Calculated properties

Pt2MnGa [Fm-3m] / PBEsol (remark: another spin order may be lower) / magnetic moment per formula unit: 4.08 μB
KCoScCl6 [C2] / r2SCAN+U+rVV10 / magnetic moment per formula unit: 3.00 μB
LiFeCl6 [P-1] / M08-SO / magnetic moment per formula unit: 0.00 μB
LaMnCuGe2 [I-4m2] / r2SCAN / magnetic moment per formula unit: 4.01 μB
Li7Co3O10 [P-1] / r2SCAN+U / magnetic moment per formula unit: 0.00 μB
Y3Co6Ga2 [Im-3m] / r2SCAN / magnetic moment per formula unit: 7.42 μB
Pb2MgPuO8 [Cmmm] / r2SCAN / magnetic moment per formula unit: 0.00 μB
EuThF6 [P-6m2] / r2SCAN / magnetic moment per formula unit: 7.00 μB